Simulation summary

1. TlGeVO5 (P31): r2SCAN+rVV10 cell volume (Z = 3) 401.3 Å³
2. Cd5S3Te2 (R3m): PBEsol cell volume (hexagonal axes) 846.9 Å³, number of formula units Z 3, volume per atom 28.23 Å³
3. ZnAg2TiS4 (I-4): r2SCAN cell volume (16 atoms) 348.8 Å³
4. Hf4RuRh (P4/mmm): MS-B86bl cell volume (6 atoms) 109.5 Å³
5. Sc2ZrCo3 (P4/mmm): r2SCAN+rVV10 cell volume (6 atoms) 94.26 Å³
6. SnCdO2 (P4mm): PBE+D3(BJ) cell volume (Z = 1) 68.07 Å³
7. Na2LaYS4 (I-4m2): r2SCAN cell volume 381.5 Å³, number of atoms in the cell 16
8. CaCd7O8 (P3m1): vdW-DF3-opt2 cell volume (Z = 1) 265.9 Å³, volume per atom 16.62 Å³